formula  symmetry  method  remark  result
Cu2Mn3Sn(PO4)6  P1  r2SCAN+U  -  number of electrons in occupied 5p states per Sn atom 0.9; normalized first moment of the occupied Sn 5p projected density of states about the VBM -6.92 eV; number of electrons in occupied 3p states per P atom 1.0; normalized first moment of the occupied P 3p projected density of states about the VBM -6.20 eV; number of electrons in occupied 2p states per O atom 5.1; normalized first moment of the occupied O 2p projected density of states about the VBM -4.01 eV
RuNi₂Cu intermetallic  P4/mmm  DFT-HSE06  doubtful: it includes the strain energy of another functional's geometry  E_form 0.20 eV per atom
NbOI3  C2  r2SCAN+rVV10 and r2SCAN  signs depend on the cell's orientation  piezo coefficient d34 -3.1 pC/N; piezo coefficient d36 -0.2 pC/N
Ag₂BaS₄Si  I222  DFT-r2SCAN  -  volumetric mass density 4.56 g cm⁻³; energy above the convex hull of competing phases -26 meV/atom; atomization energy per atom 4.10 eV per atom